DFT results

orthorhombic Cu2F2O (Ibam); r²SCAN+U; volume of the conventional unit cell (20 atoms): 223.8 Å³
hexagonal CScSnZr (P63mc); DFT-PBEsol; volume of the conventional unit cell: 141.1 Å³; number of formula units Z: 2; volume per atom: 17.64 Å³
trigonal Al2Br2ScSe3 (P-3m1); r²SCAN+D4; volume of the conventional unit cell (Z = 2): 428.3 Å³
tetragonal CoNiSi2 (P4/mmm); DFT-PBE; volume of the conventional unit cell (Z = 1): 44.05 Å³
trigonal CdMgS4Zn2 (P3m1); MACE-MPA-0 (machine-learned potential); volume of the conventional unit cell: 358.9 Å³; number of formula units Z: 2
orthorhombic MgN5Ti4 (Immm); DFT (r2SCAN); volume of the conventional unit cell (20 atoms): 190.4 Å³
orthorhombic Cd2S3Sn (Immm); DFT-PBEsol; volume of the conventional unit cell: 251.5 Å³; number of formula units Z: 2; volume per atom: 20.96 Å³
defect chalcopyrite zinc gallium sulfide; DFT (r2SCAN); volume of the conventional unit cell (Z = 2): 293.4 Å³
cubic Cd7Pd3 (Im-3m); DFT-PBEsol; volume of the conventional unit cell: 803.7 Å³; number of atoms in the cell: 40
trigonal CoNiRuSi6 (P3m1); PW91; volume of the conventional unit cell: 124.8 Å³; number of formula units Z: 1; volume per atom: 13.87 Å³
orthorhombic AlAs4BIn2 (Amm2); TPSSh; volume of the conventional unit cell (Z = 2): 369.5 Å³
orthorhombic MoO2 (molybdenum(IV) oxide) (Pbcn); r²SCAN+U; volume of the conventional unit cell: 138.5 Å³; number of formula units Z: 4
hexagonal GeInLi4 (P-6m2); DFT-PBEsol; volume of the conventional unit cell: 101.2 Å³; number of formula units Z: 1
monoclinic Ge2Sc6SeTe3 (C2/m); DFT (r2SCAN); volume of the conventional unit cell: 556.3 Å³; number of formula units Z: 2
half-Heusler GaLiSn; DFT (r2SCAN); volume of the conventional unit cell (12 atoms): 253.2 Å³
triclinic GaMo3O36Sc17 (P1); r²SCANh; volume of the conventional unit cell (57 atoms): 637.8 Å³